[r2SCAN meta-GGA] LuFe2Co (R-3m): crystal density = 9.72 g/cc, energy above the lowest-energy combination of other phases = 36 meV atom⁻¹, atomization energy per atom = 4.73 eV per atom, density of states at the Fermi energy = 0.41 per eV per atom
[r2SCAN meta-GGA] hexagonal WReB4 (P-6m2, no. 187): crystal density = 12.31 g/cc, energy above the lowest-energy combination of other phases = 18 meV atom⁻¹, atomization energy per atom = 7.11 eV per atom, density of states at the Fermi energy = 0.26 per eV per atom
[DFT (PBE)] tetragonal AgRuF8 (P4/nmm, no. 129): crystal density = 2.78 g/cc, energy above the lowest-energy combination of other phases = 17 meV atom⁻¹, atomization energy per atom = 3.32 eV per atom, density of states at the Fermi energy = 1.20 per eV per atom
[DFT (PBE)] cubic LiTe2 (Pa-3, no. 205): crystal density = 5.20 g/cc, energy above the lowest-energy combination of other phases = 175 meV atom⁻¹, atomization energy per atom = 2.49 eV per atom, density of states at the Fermi energy = 0.99 per eV per atom
[r2SCAN meta-GGA] YbIn3 (Pm-3m): crystal density = 8.80 g/cc, energy above the lowest-energy combination of other phases = -51 meV atom⁻¹, atomization energy per atom = 2.79 eV per atom, density of states at the Fermi energy = 0.40 per eV per atom
[DFT (PBE)] rhombohedral YInS2 (R-3m, no. 166): crystal density = 4.28 g/cc, energy above the lowest-energy combination of other phases = 27 meV atom⁻¹, atomization energy per atom = 4.59 eV per atom
[r2SCAN meta-GGA] tetragonal ordered AgHg0.5Zn0.5 (P4/mmm, no. 123): crystal density = 11.43 g/cc, atomization energy per atom = 1.90 eV per atom, density of states at the Fermi energy = 0.25 per eV per atom
[r2SCAN meta-GGA] LiNi3Fe2O8 (R-3m): crystal density = 5.24 g/cc, energy above the lowest-energy combination of other phases = 33 meV atom⁻¹, atomization energy per atom = 4.83 eV per atom
[DFT (PBEsol)] L12 MgAg3 (Pm-3m, no. 221), biaxially strained by -0.8% in the (001) plane: crystal density = 8.548 g/cc, ⟨dNN⟩ = 2.861 angstrom, d_min(Ag–first shell) = 2.861 angstrom, maximum first-shell bond length around silver = 2.890 angstrom, strain perpendicular to the (001) plane = 1.232 %
[r2SCAN meta-GGA] orthorhombic NaGe2N3 (Cmc2_1, no. 36): crystal density = 4.78 g/cc, energy above the lowest-energy combination of other phases = -124 meV atom⁻¹, atomization energy per atom = 4.21 eV per atom
[r2SCAN meta-GGA] hexagonal LiPrPb6 (P6_3/mmc, no. 194): crystal density = 9.90 g/cc, energy above the lowest-energy combination of other phases = 20 meV atom⁻¹, density of states at the Fermi energy = 0.48 per eV per atom
[r²SCAN+D4] triclinic TaAsF8 (P1, no. 1): crystal density = 4.55 g/cc, energy above the lowest-energy combination of other phases = 27 meV atom⁻¹